{"formula": "AsRuTe", "sg": "No. 14", "xc": "r²SCAN", "electron polaron coupling constant α": 0.323, "electron polaron binding energy [meV]": 11, "electron effective mass including polaronic renormalisation [m₀]": 0.79, "αh": 0.278, "polaron binding energy Ep (holes) [meV]": 9.2, "hole effective mass including the polaron correction [m₀]": 0.70}